Simulation summary

formula	symmetry	case	method	net moment [μB/atom]
monoclinic TlCuPuBr6	C2/c	-	r2SCAN+U+rVV10	0.00
NiAgAu2	P4/mmm	-	r2SCAN	0.00
orthorhombic BaInO	Pmmm	-	r2SCAN	0.00
rhombohedral CaSc2O	R-3m	-	r2SCAN	0.00
tetragonal BaTa16Re6Sb4	P4/mmm	-	r2SCAN+rVV10	0.00
orthorhombic SrCuPuSe3	Cmcm	-	r2SCAN+rVV10	0.83
Nb3TcO10	I4/mmm	-	r2SCAN	0.00
tetragonal Fe6Ga2N	P4/mmm	+1.6% biaxial strain in the (001) plane	r2SCAN	1.66